First-principles data

Crystal; Space group; Case; Method; Remark; Result
Rb₄GaBr₇; C2; -; r2SCAN+rVV10; -; "⟨V_Bader⟩(Rb) 29.5 Å3; ⟨V_Bader⟩(Ga) 12.2 Å3; ⟨V_Bader⟩(Br) 42.0 Å3"
CaY₃Ni₁₄; R3m; -; r2SCAN; -; "Ca 3d projected DOS at the Fermi level (states/eV per Ca atom) 0.17; Y 4d projected DOS at the Fermi level (states/eV per Y atom) 0.34; Ni 3d projected DOS at the Fermi level (states/eV per Ni atom) 0.75"
Pd₄GaSn; Pnma; -; r2SCAN; -; "Pd 4d projected DOS at the Fermi level (states/eV per Pd atom) 0.21; Ga 4s projected DOS at the Fermi level (states/eV per Ga atom) 0.098; Ga 4p projected DOS at the Fermi level (states/eV per Ga atom) 0.34; Sn 5s projected DOS at the Fermi level (states/eV per Sn atom) 0.095; Sn 5p projected DOS at the Fermi level (states/eV per Sn atom) 0.38"
MoCoPt₆; P4/mmm; -; r2SCAN; not the ground state; net magnetic moment μ 0.00 μB/atom
C12H18Cl2N2O2; P-1; -; r2SCAN+rVV10; -; "energy above the ground-state hull 183 meV atom⁻¹; cohesive energy Ec 4.52 eV per atom; ρ 1.45 g/cm3"
SrGaSbO; P63mc; -; r2SCAN; -; highest polar longitudinal optical phonon frequency 619 cm^-1
LuNi₄As₂; P4₂/mnm; -; r2SCAN; -; formation energy -0.62 eV per atom
Co5Ir; C2/m; -; r2SCAN; -; "ρλ along the worst axis 7.71 ×10⁻¹⁶ Ω m²; current spin polarization 29 %"
Y₆IrAs₂; P6̄2m; -; r2SCAN+rVV10; -; "⟨V_Bader⟩(Y) 18.8 Å3; ⟨V_Bader⟩(Ir) 40.2 Å3; ⟨V_Bader⟩(As) 35.0 Å3"
K₂BaPuBr₈; P2/m; -; r2SCAN+U; -; "energy above the ground-state hull 83 meV atom⁻¹; ρ 3.75 g/cm3"
CsKTe; F-43m; -; PBEsol; -; "lowest zone-center optical phonon frequency (negative if imaginary) 77.86 cm^-1; average high-frequency dielectric constant 3.613; long-wavelength refractive index n∞ averaged over polarisation directions 1.901; birefringence (ne − no) 0.000"
hexagonal MoS₂(0001)/cubic InP(111)A interface, lattice match 2; -; -; r2SCAN+rVV10; -; "W_sep 0.374 J/m2; shortest distance across the interface 3.15 Å; interface dipole potential step ΔV 0.0290 eV"
Cu2InAlS3Se; P1; -; r2SCAN; -; lowest zone-center optical phonon frequency (negative if imaginary) 68.81 cm^-1
ordered Mg₀.₈Zn₀.₂O; R3̄m; -; PBEsol; without LO-TO splitting; maximum zone-center phonon frequency (no LO-TO splitting) 666 cm^-1
PrNi2Si2; I4/mmm; -; r2SCAN; -; "shear modulus 73.7 GPa; modulus of elasticity 186 GPa; Poisson's ratio ν 0.27; ρ 6.59 g/cm3; bulk modulus 132 GPa; universal anisotropy factor AU 0.27"
Sr₂InAlS₅; Cmc2₁; (010)-oriented surface, top layer a half layer of S, then S; r2SCAN; -; "occupied surface-state energy relative to the VBM 1.01 eV; mean in-plane tensile surface stress -0.1 N/m"